Computed values

| Compound | Space group | System | Theory | Remark | Result |
|---|---|---|---|---|---|
| B11 TiAu | P4/nmm | +0.8% uniaxial strain along [001] | r2SCAN meta-GGA | - | lowest optical phonon at the zone centre (negative if imaginary) 99.16 cm⁻¹ |
| orthorhombic Au₂GeTe₃ | No. 36 | - | r2SCAN+rVV10 | - | mean Bader basin volume (Au) 28.8 Å³; mean Bader basin volume (Ge) 21.7 Å³; mean Bader basin volume (Te) 33.3 Å³ |
| orthorhombic AlHfRh | No. 62 | (100) surface plane, 12.6-Å-thick slab | r2SCAN meta-GGA | - | work function 3.22 eV |
| cubic Al₁₈Mg₃Ta₂ | No. 227 | - | r2SCAN meta-GGA | - | shear modulus 62.5 GPa; Young's modulus 153 GPa; Poisson ratio 0.23; density 3.83 g/cm³; hydrostatic bulk modulus 93.7 GPa; universal anisotropy index 0.09 |
| triclinic AlBiBr₆ | No. 2 | - | r2SCAN+rVV10 | - | hole mass (at 5° from [011]) 2.4 m_e; hole mass (at 10° from [01−1]) 9.4 m_e; hole mass (at 5° from the normal to the bc plane) 19 m_e |
| tetragonal Sc₂TiZn₃ | No. 123 | - | r2SCAN meta-GGA | - | density of states within about 0.2 eV of the Fermi level 0.835 states/eV per atom |
| triclinic ordered Ge₀.₁₈₇₅Si₀.₈₁₂₅ | No. 1 | Vac(Si) defect, crystallographic site 1a located at 0.5, 0.56, 0.81 | r2SCAN with HSE06 band edges | further charges may be stable | zero phonon line (hole capture at charge -1) 0.70 eV; relaxation energy (hole capture at charge -1) 0.23 eV; mean phonon energy (hole capture at charge -1) 19 meV; lower bound on the Huang Rhys factor (hole capture at charge -1) 11.7; classical barrier to nonradiative capture (hole capture at charge -1) 0.25 eV; emission peak if radiative (hole capture at charge -1) 0.47 eV |
| K3Cd2PtO6 | C2/m | - | HSE06 hybrid DFT | - | computed gap of one spin 3.93 eV |
| interfacial Sc_Ni in NiSi(010)/Si(001) | - | 1.69×10¹⁴ atoms/cm² | r2SCAN meta-GGA | another sort of site lies lower; a lone dopant may differ; an idealized interface; this method failed its lab check | segregation energy (from the interior of NiSi) -1.77 eV; shift of the electron barrier (doped less clean) -0.14 eV |
| CuBr(110) [F-43m] deposited on ZnSiAs₂(110) [I-42d] | - | - | r2SCAN+rVV10 | this method missed its lab check | valence offset (film less substrate) 0.25 eV; conduction offset (film less substrate) -0.21 eV |
| Na2TlPO4 | I-42m | - | HSEsol | - | lowest optical phonon at the zone centre (negative if imaginary) -37.73 cm⁻¹ |
| HfCrSi | Pnma | - | r2SCAN meta-GGA | - | resistivity times mean free path along worst axis 71.5 ×10⁻¹⁶ Ω m² |
| hexagonal Al₆CoSi₂ | No. 189 | - | BEEF-vdW | - | formation energy -0.14 eV/atom |
| IrO₂(110) [P4₂/mnm]/NiSi(111) [Pnma] stack | - | - | r2SCAN+rVV10 | - | work of separation 3.05 J/m²; shortest distance across 1.64 Å; contact potential 1.18 eV |
| cubic LiPRhY | No. 216 | - | DFT (PBEsol) | - | bulk modulus 120 GPa |
| monoclinic Mo₄Nb₅Ta₂ | No. 12 | - | r2SCAN meta-GGA | - | nearest neighbours (Nb–Mo) 2.73 Å; nearest neighbours (Ta–Mo) 2.76 Å |
| triclinic C₅H₅N₂NaO₄ | No. 2 | hole carriers | HSE06 + SOC | - | Seebeck coefficient at 300 K (doping 1e+18 per cm³) 643 μV/K; Seebeck coefficient at 300 K (doping 1e+19 per cm³) 445 μV/K; Seebeck coefficient at 300 K (doping 1e+20 per cm³) 248 μV/K; Seebeck coefficient at 300 K (doping 1e+21 per cm³) 63 μV/K |
| orthorhombic Hf₂O₅Pd | No. 19 | - | r2SCAN meta-GGA | - | computed band gap 1.54 eV |
| trigonal ordered Cd₀.₂₅Zn₀.₇₅O | No. 156 | neutral Vac(Zn) defect | r2SCAN meta-GGA | - | change of the net moment by a vacancy 1.04 μB |
| MoₓW₁₋ₓTe₂ (x = 0.5)/SiH bilayer | - | - | r2SCAN+rVV10 with HSE06 band edges | this method failed a lab check: barrier for holes | hole barrier from the lower sheet into the upper -0.652 eV |
| tetragonal Au₂Ba₂In | No. 127 | - | r2SCAN meta-GGA | - | volume 31.5 Å³/atom |
| tetragonal Hf₄In₃Nb | No. 123 | - | r2SCAN meta-GGA | - | states at Fermi level with spin-orbit coupling 0.58 per eV per atom |
| D023-Ga₃Zr | - | (101) surface plane, half a layer of Ga termination above Ga, Ga and Zr | r2SCAN meta-GGA | - | work function 4.35 eV |
| tetragonal InPt₃Sr₂Zn₄ | No. 115 | - | r2SCAN meta-GGA | - | resistivity times mean free path along worst axis 30.4 ×10⁻¹⁶ Ω m² |